InAuSe₂ (space group P3m1, no. 156) / MACE-MPA-0 (machine-learned potential) / unit cell volume 120.2 Å³ / number of atoms in the cell 4
ilmenite-type magnesium metagermanate / DFT-PBEsol / cell volume V (hexagonal axes, Z = 6) 295.1 Å³ / volume per atom 9.836 Å³
ThAg₂K₂S₄ (space group C2/m, no. 12) / DFT-PBEsol / unit-cell volume (18 atoms) 436.7 Å³ / volume per atom 24.26 Å³
PdHf₂Ge₂ (space group P4/mbm, no. 127) / DFT-PBEsol / unit cell volume (Z = 2) 170.7 Å³
SnSi3 (space group Pmn21) / DFT-r2SCAN / unit cell volume (8 atoms) 187.1 Å³ / volume per atom 23.39 Å³
HgCs₄As₂ (space group R3̄m, no. 166) / r2SCAN+rVV10 / cell volume V (hexagonal axes) 972.7 Å³ / number of atoms in the cell 21 / volume per atom 46.32 Å³
IrCoSi (space group P4/nmm) / MACE-MPA-0 (machine-learned potential) / volume of the unit cell 73.51 Å³ / number of atoms in the cell 6 / volume per atom 12.25 Å³
BiCdNa (space group F4̄3m, no. 216) / rSCAN / unit cell volume 360.4 Å³ / number of formula units Z 4
Ag16Cu8PtO4(PO4)7 (space group P1) / DFT-r2SCAN / unit cell volume (Z = 1) 817.9 Å³
Mg₂LiGe (space group Fm3̄m, no. 225) / DFT-r2SCAN / unit cell volume 299.4 Å³ / number of formula units Z 4 / volume per atom 18.71 Å³
NiRhPd₃ (space group Cm, no. 8) / MACE-MPA-0 (machine-learned potential) / unit cell volume (10 atoms) 143.7 Å³ / volume per atom 14.37 Å³
PtWO₄ (space group Cmmm, no. 65) / DFT-PBEsol / cell volume (12 atoms) 135.3 Å³ / volume per atom 11.27 Å³
TlAu₂Y (space group Fm3̄m, no. 225) / SCAN / unit cell volume 343.6 Å³ / number of atoms in the cell 16
Mn₂CaN₂ (space group I4/mmm, no. 139) / DFT-r2SCAN / unit cell volume 125.3 Å³ / number of formula units Z 2
Ga₄PtNiLi (space group P4/mmm, no. 123) / DFT-PBE / unit cell volume (7 atoms) 104.6 Å³ / volume per atom 14.95 Å³
stannite HgCu₂SiTe₄ (space group I4̄2m, no. 121) / PET-OMAD-S (machine-learned potential) / cell volume (Z = 2) 440.2 Å³
Pb₃ZnW₃O₁₄H₂ (space group R3̄m, no. 166) / DFT-r2SCAN / cell volume (hexagonal axes) 866.6 Å³ / number of atoms in the cell 69 / volume per atom 12.56 Å³
Sc₂Ge₂S₅ (space group P3̄m1, no. 164) / rev-vdW-DF2 / unit-cell volume 186.0 Å³ / number of formula units Z 1
CaSrF₄ (space group Cmcm, no. 63) / DFT-r2SCAN / volume of the conventional unit cell 426.4 Å³ / number of formula units Z 4
TmYBi2 (space group R-3m) / DFT-r2SCAN / volume of the unit cell (hexagonal axes, 12 atoms) 370.7 Å³
antifluorite Li2Te (space group Fm-3m) / rSCAN / volume of the unit cell 278.7 Å³ / number of atoms in the cell 12 / volume per atom 23.23 Å³
AgBaP (space group P6₃/mmc, no. 194) / DFT-r2SCAN / volume of the unit cell 156.9 Å³ / number of atoms in the cell 6 / volume per atom 26.15 Å³
RhNaTe₂ (space group R3m, no. 160) / DFT-PBEsol / unit-cell volume (hexagonal axes, 12 atoms) 302.3 Å³ / volume per atom 25.19 Å³
Sn4SSe2Te (space group R3m) / PET-OMAD-S (machine-learned potential) / unit cell volume (hexagonal axes, 24 atoms) 640.4 Å³ / volume per atom 26.69 Å³
PdMgO₃ (space group R3c, no. 161) / r2SCAN+rVV10 / conventional cell volume (hexagonal axes, Z = 6) 307.2 Å³
ScBiAl2O6 (space group R3) / MACE-MPA-0 (machine-learned potential) / unit-cell volume (hexagonal axes, 30 atoms) 324.1 Å³
L12 GaPt₃ / DFT-PBE / unit cell volume 61.28 Å³ / number of atoms in the cell 4
Ge4WSnO8 (space group P2/m) / PET-MAD-S 1.6 (machine-learned potential) / unit cell volume (Z = 1) 201.3 Å³
indium gallium zinc oxide (InGaZnO₄) (space group R3m, no. 160) / DFT-r2SCAN / conventional cell volume (hexagonal axes, 21 atoms) 244.5 Å³ / volume per atom 11.64 Å³
ZnLaYAl (space group F-43m) / r2SCAN-L / cell volume 398.7 Å³ / number of atoms in the cell 16 / volume per atom 24.92 Å³
LuCuS2 (space group P2/m) / DFT-r2SCAN / volume of the conventional unit cell 156.0 Å³ / number of formula units Z 2
cubic perovskite potassium tin triiodide (space group Pm3̄m, no. 221) / DFT-PBEsol / cell volume (Z = 1) 231.2 Å³